Simulation summary

According to r2SCAN0, Cs2 Mg1 Se8 Sn3 in P2_12_12_1, orthorhombic (structure relaxed with r2SCAN+rVV10) has a calculated bandgap of 3.0 eV. Experiment gives it a band gap of 1.92 eV (orthorhombic).
At the DFT-HSE06 level, C12H16I3KMnO15 in P1, triclinic shows a calculated bandgap of 2.7 eV.
At the r2SCAN+rVV10 level, F4 Mg1 Sn1 in C2, monoclinic shows a calculated bandgap of 3.8 eV.
At the DFT-HSE06 level, a (110)-oriented Ag1 Co1 Ti4 surface in P4/mmm, tetragonal (film thickness 8.3 Å) shows a calculated bandgap of 0.0 eV.
At the DFT-r2SCAN level, Mg2Pt5CuB2 in P4/mbm shows a calculated bandgap of 0.0 eV.
According to DFT-HSE06, KTaF6 in Fm-3m has a calculated bandgap of 8.7 eV.
According to HSE06+D3(BJ), an ultrathin sheet of Cu2 Te3 Ti1 in P2_1/m, monoclinic (1 monolayer) (remark: doubtful) has a calculated bandgap of 0.5 eV.
At the DFT-r2SCAN level, As1 Rb1 Sn1 in P6_3mc, hexagonal shows a calculated bandgap of 0.5 eV.